DFT results

Q: What does r2SCAN+U give for monoclinic AlF6FeTl (space group No. 5)?
A: The density of states effective mass for electrons is 1.2 mₑ, the effective conduction band density of states (300 K) is 3.5e+19 per cm³, the ΔE to next CB (same spin) is 0.23 eV, the exchange splitting between the conduction band minima of the two spin channels is 0.18 eV, the hole density-of-states effective mass is 27 mₑ and the valence band effective density of states N_v at 300 K is 3.6e+21 per cm³.

Q: What does DFT-r2SCAN give for monoclinic Ba2F7La (space group No. 14)?
A: The density of states effective mass for electrons is 13 mₑ, the effective conduction band density of states (300 K) is 1.2e+21 per cm³, the energy of the next conduction band above the lowest one is 0.00 eV, the effective mass of a hole (m*_h) is 5.0 mₑ, the hole density-of-states effective mass is 4.3 mₑ and the valence band effective density of states N_v at 300 K is 2.2e+20 per cm³.

Q: What does r2SCAN+rVV10 give for monoclinic C7H3Li2NO4 (space group No. 15)?
A: The density of states effective mass for electrons is 9.0 mₑ, the effective conduction band density of states (300 K) is 6.8e+20 per cm³, the energy of the next conduction band above the lowest one is 0.00 eV, the effective mass of a hole (m*_h) is 34 mₑ, the hole density-of-states effective mass is 19 mₑ and the valence band effective density of states N_v at 300 K is 2.1e+21 per cm³.

Q: What does r2SCAN+rVV10 give for monoclinic C14H18Cl2N2PdS2 (space group No. 14)?
A: The density of states effective mass for electrons is 13 mₑ, the effective conduction band density of states (300 K) is 1.2e+21 per cm³, the energy of the next conduction band above the lowest one is 0.00 eV, the effective mass of a hole (m*_h) is 6.4 mₑ, the hole density-of-states effective mass is 4.4 mₑ and the valence band effective density of states N_v at 300 K is 2.3e+20 per cm³.

Task: estimate the r2SCAN+rVV10 result for triclinic C12H11NO3 (space group No. 2).
Answer: density of states effective mass for electrons 6.8 mₑ, effective conduction band density of states (300 K) 4.5e+20 per cm³, energy of the next conduction band above the lowest one 0.01 eV, effective mass of a hole (m*_h) 9.3 mₑ, hole density-of-states effective mass 9.9 mₑ and valence band effective density of states N_v at 300 K 7.8e+20 per cm³

Q: What does r2SCAN+rVV10 give for RhZr6Br15 (space group Im-3m)?
A: The density of states effective mass for electrons is 3.3 mₑ, the effective conduction band density of states (300 K) is 1.5e+20 per cm³, the energy of the next conduction band above the lowest one is 0.00 eV, the effective mass of a hole (m*_h) is 0.87 mₑ, the hole density-of-states effective mass is 1.6 mₑ and the valence band effective density of states N_v at 300 K is 5.2e+19 per cm³.

Q: What does DFT-r2SCAN give for monoclinic K2Np3O12Zn (space group No. 12)?
A: The density of states effective mass for electrons is 27 mₑ, the effective conduction band density of states (300 K) is 3.6e+21 per cm³, the ΔE to next CB (same spin) is 0.00 eV, the exchange splitting between the conduction band minima of the two spin channels is 0.01 eV, the hole density-of-states effective mass is 22 mₑ and the valence band effective density of states N_v at 300 K is 2.5e+21 per cm³.

Task: estimate the DFT-r2SCAN result for tetragonal CaCdF8NaY (space group No. 119).
Answer: density of states effective mass for electrons 0.63 mₑ, effective conduction band density of states (300 K) 1.3e+19 per cm³, energy of the next conduction band above the lowest one 2.06 eV, effective mass of a hole (m*_h) 3.6 mₑ, hole density-of-states effective mass 6.8 mₑ and valence band effective density of states N_v at 300 K 4.4e+20 per cm³